Computed values

When monoclinic ordered Sr0.3Ca0.7 [C2/m, monoclinic] is calculated with DFT (r2SCAN), the elastic stiffness constant C11 is 28.5 GPa, the elastic stiffness constant C12 is 13.0 GPa, the elastic stiffness constant C13 is 4.6 GPa, the elastic stiffness constant C22 is 19.6 GPa, the elastic stiffness constant C23 is 13.6 GPa and the elastic stiffness constant C33 is 28.5 GPa.
We ran DFT (r2SCAN) on Co2Ir [Immm] and found that its elastic stiffness constant C11 is 386 GPa, its elastic stiffness constant C12 is 164 GPa, its elastic stiffness constant C13 is 106 GPa, its elastic stiffness constant C22 is 282 GPa, its elastic stiffness constant C23 is 215 GPa and its elastic stiffness constant C33 is 420 GPa.
We ran DFT (PBEsol) on ThCr2Si2-type BaRu2As2 (lattice fixed to that of BaMn2As2) and found that its mean nearest-neighbor separation is 2.612 Å and its mean distance between the ruthenium site and the 4 closest atoms is 2.408 Å.
We ran DFT (PBEsol) on hexagonal Mg3Sc3Cu2 [P-62m, hexagonal] (remark: without LO-TO splitting) and found that its highest-frequency Γ mode without LO–TO splitting is 292 cm-1.